crystal  symmetry  functional  result  experiment
Sr4OBr6  P63mc  r2SCAN and r2SCAN+rVV10  largest linear electro-optic coefficient 0.61 pm/V; maximum electro-optic figure of merit n³r 3.66 pm/V; maximum n³r/ε with ε along the applied field 0.45 pm/V  -
MgZnSe2  I-42d  r2SCAN and r2SCAN+rVV10  largest linear electro-optic coefficient 1.58 pm/V; maximum electro-optic figure of merit n³r 18.6 pm/V; maximum n³r/ε with ε along the applied field 2.37 pm/V  -
hexagonal Cl<sub>3</sub>La<sub>4</sub>NS<sub>3</sub>  P6<sub>3</sub>mc  DFT (r2SCAN)  largest linear electro-optic coefficient 4.26 pm/V; maximum electro-optic figure of merit n³r 53.5 pm/V; maximum n³r/ε with ε along the applied field 2.85 pm/V  -
tetragonal AlGaMgTe<sub>4</sub>  I-4  r2SCAN and r2SCAN+rVV10  largest linear electro-optic coefficient 5.33 pm/V; maximum electro-optic figure of merit n³r 101 pm/V; maximum n³r/ε with ε along the applied field 10.7 pm/V  -
MgP2  P43212  DFT (r2SCAN)  largest linear electro-optic coefficient 0.06 pm/V; maximum electro-optic figure of merit n³r 1.10 pm/V; maximum n³r/ε with ε along the applied field 0.12 pm/V  -
YAgTeSe  P21  r2SCAN and r2SCAN+rVV10  largest linear electro-optic coefficient 2.56 pm/V; maximum electro-optic figure of merit n³r 71.6 pm/V; maximum n³r/ε with ε along the applied field 3.96 pm/V  -
cubic Mg<sub>4</sub>N<sub>12</sub>P<sub>6</sub>Te  I-43m  DFT (r2SCAN)  largest linear electro-optic coefficient 0.94 pm/V; maximum electro-optic figure of merit n³r 7.20 pm/V; maximum n³r/ε with ε along the applied field 0.93 pm/V; optical index n 1.97  -
zinc blende gallium phosphide  -  DFT (r2SCAN)  largest linear electro-optic coefficient 1.61 pm/V; maximum electro-optic figure of merit n³r 46.2 pm/V; maximum n³r/ε with ε along the applied field 4.06 pm/V; optical index n 3.06  refractive index = 3.3 (at 650 nm)
rhombohedral AuBiSSe  R3m  r2SCAN and r2SCAN+rVV10  largest linear electro-optic coefficient 0.85 pm/V; maximum electro-optic figure of merit n³r 24.2 pm/V; maximum n³r/ε with ε along the applied field 1.14 pm/V  -
monoclinic ordered Zr<sub>0.5</sub>Ti<sub>0.5</sub>S<sub>3</sub>  Pm  r2SCAN and r2SCAN+rVV10  largest linear electro-optic coefficient 2.95 pm/V; maximum electro-optic figure of merit n³r 62.8 pm/V; maximum n³r/ε with ε along the applied field 5.58 pm/V  -
monoclinic vanadium pentoxide  Cc  DFT (r2SCAN)  largest linear electro-optic coefficient 16.6 pm/V; maximum electro-optic figure of merit n³r 195 pm/V; maximum n³r/ε with ε along the applied field 8.93 pm/V  -
cubic yttrium oxyfluoride  F-43m  DFT (r2SCAN)  largest linear electro-optic coefficient 7.74 pm/V; maximum electro-optic figure of merit n³r 47.1 pm/V; maximum n³r/ε with ε along the applied field 3.52 pm/V; optical index n 1.826  YOF (orthorhombic): refractive index = 1.76 (at 589 nm)
orthorhombic BeCdTe<sub>2</sub>  Pmc2<sub>1</sub>  r2SCAN and r2SCAN+rVV10  largest linear electro-optic coefficient 3.33 pm/V; maximum electro-optic figure of merit n³r 66.5 pm/V; maximum n³r/ε with ε along the applied field 6.74 pm/V  -
monoclinic Ga<sub>2</sub>SeTe<sub>2</sub>  Cc  r2SCAN and r2SCAN+rVV10  largest linear electro-optic coefficient 7.61 pm/V; maximum electro-optic figure of merit n³r 211 pm/V; maximum n³r/ε with ε along the applied field 17.1 pm/V  -
LiZnSb  F-43m  DFT (r2SCAN)  largest linear electro-optic coefficient 8.09 pm/V; maximum electro-optic figure of merit n³r 356 pm/V; maximum n³r/ε with ε along the applied field 19.6 pm/V; optical index n 3.529  -
tetragonal GaInTe<sub>4</sub>Zn  I-4  r2SCAN and r2SCAN+rVV10  largest linear electro-optic coefficient 6.15 pm/V; maximum electro-optic figure of merit n³r 167 pm/V; maximum n³r/ε with ε along the applied field 14.1 pm/V  -
rhombohedral Bi<sub>2</sub>HfMgO<sub>6</sub>  R3  DFT (r2SCAN)  largest linear electro-optic coefficient 18.6 pm/V; maximum electro-optic figure of merit n³r 218 pm/V; maximum n³r/ε with ε along the applied field 6.84 pm/V  -
tetragonal AgF<sub>6</sub>InMg  P4<sub>2</sub>nm  DFT (r2SCAN)  largest linear electro-optic coefficient 0.26 pm/V; maximum electro-optic figure of merit n³r 0.96 pm/V; maximum n³r/ε with ε along the applied field 0.17 pm/V  -
monoclinic Ag<sub>2</sub>In<sub>2</sub>S<sub>6</sub>Si  Cc  DFT (r2SCAN)  largest linear electro-optic coefficient 2.80 pm/V; maximum electro-optic figure of merit n³r 40.3 pm/V; maximum n³r/ε with ε along the applied field 4.01 pm/V  -
YInWO6  P42nm  DFT (r2SCAN)  largest linear electro-optic coefficient 4.97 pm/V; maximum electro-optic figure of merit n³r 54.3 pm/V; maximum n³r/ε with ε along the applied field 2.52 pm/V  -
hexagonal C<sub>3</sub>FLa<sub>2</sub>NaO<sub>9</sub>  P-6m2  DFT (r2SCAN)  largest linear electro-optic coefficient 4.01 pm/V; maximum electro-optic figure of merit n³r 22.8 pm/V; maximum n³r/ε with ε along the applied field 2.06 pm/V  -
tetragonal AuInTe<sub>2</sub>  I-42m  r2SCAN and r2SCAN+rVV10  largest linear electro-optic coefficient 4.58 pm/V; maximum electro-optic figure of merit n³r 113 pm/V; maximum n³r/ε with ε along the applied field 10.3 pm/V  -
tetragonal CuKO  I4/mmm  DFT (r2SCAN)  largest linear electro-optic coefficient 0.00 pm/V; maximum electro-optic figure of merit n³r 0.00 pm/V; maximum n³r/ε with ε along the applied field 0.00 pm/V  -
orthorhombic Cu<sub>2</sub>Se<sub>3</sub>Si  Cmc2<sub>1</sub>  DFT (r2SCAN)  largest linear electro-optic coefficient 2.91 pm/V; maximum electro-optic figure of merit n³r 98.9 pm/V; maximum n³r/ε with ε along the applied field 7.71 pm/V  -
hexagonal BiO<sub>19</sub>Ta<sub>7</sub>  P-6c2  DFT (r2SCAN)  largest linear electro-optic coefficient 0.44 pm/V; maximum electro-optic figure of merit n³r 5.53 pm/V; maximum n³r/ε with ε along the applied field 0.14 pm/V  -
orthorhombic O<sub>13</sub>P<sub>4</sub>Y<sub>2</sub>  C222<sub>1</sub>  DFT (r2SCAN)  largest linear electro-optic coefficient 0.05 pm/V; maximum electro-optic figure of merit n³r 0.22 pm/V; maximum n³r/ε with ε along the applied field 0.03 pm/V  -
tetragonal Ba<sub>2</sub>HfN<sub>4</sub>Zr  P4mm  DFT (r2SCAN)  largest linear electro-optic coefficient 1.69 pm/V; maximum electro-optic figure of merit n³r 29.1 pm/V; maximum n³r/ε with ε along the applied field 0.94 pm/V  -
orthorhombic LuO<sub>12</sub>Y<sub>7</sub>  I2<sub>1</sub>2<sub>1</sub>2<sub>1</sub>  DFT (r2SCAN)  largest linear electro-optic coefficient 0.15 pm/V; maximum electro-optic figure of merit n³r 1.12 pm/V; maximum n³r/ε with ε along the applied field 0.09 pm/V  -
monoclinic Ca<sub>2</sub>MoO<sub>5</sub>  C2  DFT (r2SCAN)  largest linear electro-optic coefficient 2.10 pm/V; maximum electro-optic figure of merit n³r 13.9 pm/V; maximum n³r/ε with ε along the applied field 1.24 pm/V  -
AgCN  R3m  r2SCAN and r2SCAN+rVV10  largest linear electro-optic coefficient 1.88 pm/V; maximum electro-optic figure of merit n³r 12.2 pm/V; maximum n³r/ε with ε along the applied field 1.79 pm/V  -